Calculated properties

At the HSEsol level, K2NaSb in P63/mmc shows a unit cell volume of 292.2 Å³ and a number of formula units Z of 2.
According to MS-PBEl, the Mo-W compound MoW7 in P4/mmm, #123 has a unit cell volume of 126.0 Å³ and a number of atoms in the cell of 8.
At the DFT-r2SCAN level, LaNi2As2 in I4/mmm shows a unit cell volume (Z = 2) of 173.5 Å³.
According to DFT-r2SCAN, the copper gallium tin selenide CuGaSnSe4 in I-4, #82 has a unit cell volume of 352.1 Å³ and a number of atoms in the cell of 14.
At the DFT-r2SCAN level, the molybdenum nitride Mo4N3 in Cmmm, #65 shows a unit cell volume of 152.5 Å³ and a number of atoms in the cell of 14.
At the r2SCAN+rVV10 level, the titanium gold phosphide TiAuP in P3m1, #156 shows a unit cell volume (Z = 2) of 106.9 Å³.
At the DFT-PBEsol level, the copper oxide CuO in P6_3mc, #186 shows a unit cell volume of 44.05 Å³ and a number of formula units Z of 2.
At the rev-vdW-DF2 level, PbS2Sb2Te2 in R3m, #160 shows a unit cell volume (hexagonal axes) of 589.8 Å³, a number of atoms in the cell of 21 and a volume per atom of 28.09 Å³.
At the DFT-PBE level, the Pt-Cu-Al compound Pt3Cu3Al2 in R-3m, #166 shows a unit cell volume (hexagonal axes) of 355.4 Å³, a number of atoms in the cell of 24 and a volume per atom of 14.81 Å³.
At the DFT-r2SCAN level, the K-Au-Zn-Ga compound KAu2Zn2Ga in Cmmm, #65 shows a unit cell volume (12 atoms) of 243.0 Å³.
According to GAM, Cu2HgS3SeSi in Cm, #8 has a unit cell volume of 346.3 Å³, a number of formula units Z of 2 and a volume per atom of 21.64 Å³.
At the MACE-MPA-0+D3(BJ) (machine-learned potential) level, the lead cadmium iodide PbCdI4 in P2/m, #10 shows a unit cell volume of 230.8 Å³ and a number of atoms in the cell of 6.
According to PET-OMat-S+D3(BJ) (machine-learned potential), RbK2Cu3P2 in R-3m has a unit cell volume (hexagonal axes, 24 atoms) of 542.5 Å³.
According to DFT-r2SCAN, the Zr-V-Mn compound ZrV2Mn in P4/mmm, #123 has a unit cell volume of 59.11 Å³ and a number of formula units Z of 1.
According to DFT-PBEsol, the Y-In-Ag-Zn compound Y6InAgZn4 in I4/mmm, #139 has a unit cell volume (Z = 2) of 544.7 Å³.
At the rMS-RPBEl level, the cesium gallium oxide CsGaO2 in C2/m, #12 shows a unit cell volume (Z = 2) of 121.8 Å³.
At the DFT-r2SCAN level, the La-Zn-In compound LaZn3In in Cmme, #67 shows a unit cell volume (20 atoms) of 420.0 Å³.
According to GAM, Br3H4NSn in R3, #146 has a unit cell volume (hexagonal axes) of 660.2 Å³ and a number of formula units Z of 3.
At the MACE-MPA-0 (machine-learned potential) level, the magnesium zinc oxide Mg3Zn2O5 in I4/mmm, #139 shows a unit cell volume of 197.7 Å³, a number of atoms in the cell of 20 and a volume per atom of 9.885 Å³.
At the r2SCAN+rVV10 level, CsHf8N10 in R3m shows a unit cell volume (hexagonal axes, Z = 6) of 1639 Å³.
At the DFT-PBEsol level, layered perovskite O4Sr2V shows a unit cell volume of 180.2 Å³ and a number of formula units Z of 2.
According to PET-OMat-S (machine-learned potential), the Co-Ir-Ni-Cu compound CoIrNi4Cu2 in I4/mmm, #139 has a unit cell volume (16 atoms) of 184.8 Å³.
At the HISS level, the Pd-In-Zn compound PdIn3Zn4 in P4/mmm, #123 shows a unit cell volume of 150.3 Å³ and a number of formula units Z of 1.
At the DFT-r2SCAN level, the aluminum zirconium oxide Al2ZrO5 in P-1, #2 shows a unit cell volume of 180.3 Å³ and a number of atoms in the cell of 16.